Calculations on La3Mg3Zn8 in Immm with r²SCAN yield an energy above the convex hull of 6 meV atom⁻¹, an energy of cohesion of 2.38 eV/atom, a DOS at EF of 0.62 per eV per atom, an unenhanced Sommerfeld coefficient γ of 20.4 mJ/(mol K²) and a crystallographic density Dx of 5.72 g/cm3.
With PBEsol+DMFT, we obtain for alpha-Co in P63/mmc (uniaxially strained by -2.4% along [1-100], zero transverse strain) a γel of 11.56 mJ/(mol K²). When unstrained Co (hex, P63/mmc) is measured, the Sommerfeld coefficient is 4.7 mJ/(mol K²).
Calculations on SrCa12Ag6 in Im-3 with r²SCAN yield an energy above the convex hull of 67 meV atom⁻¹, an energy of cohesion of 2.47 eV/atom, a DOS at EF of 0.63 per eV per atom, an unenhanced Sommerfeld coefficient γ of 28.5 mJ/(mol K²) and a crystallographic density Dx of 3.12 g/cm3.
With PBEsol+DMFT, we obtain for Mn8Co in I4/mmm (remark: not the ground state) a γel of 63.459 mJ/(mol K²).